DFT results

r²SCAN+rVV10 run on Ag(001)/VN(110) (rock salt type) interface finished: work of separation W_sep = 1.98 J/m2, interfacial work of adhesion (bounded above by 2γ of the metal) = 1.98 J/m2, contact angle = 57.9 °, vertical distance across the interface = 2.21 Å
DFT-r2SCAN run on Ti2Pd on 3C-SiC(110) finished: interfacial energy per unit area (γ_int) = 0.87 J/m2
r²SCAN+U+rVV10 run on potassium silver molybdenum bromide KAg2MoBr8 [P-1, No. 2] finished: Fermi-level DOS projected onto Ag 4d orbitals (per eV per Ag atom) = 0.38, Fermi-level DOS projected onto Mo 4d orbitals (per eV per Mo atom) = 0.56, Fermi-level DOS projected onto Br 4p orbitals (per eV per Br atom) = 0.47
PBEsol+SOC run on PtSbSe [P213] finished: root-mean-square Fermi velocity = 0.44 ×10⁶ m/s, ω_log = 12 meV, ħω̄_2 = 14 meV, λ⟨ω²⟩ = 100 meV², λ-weighted median phonon energy = 11 meV, highest phonon energy ħω_max = 24 meV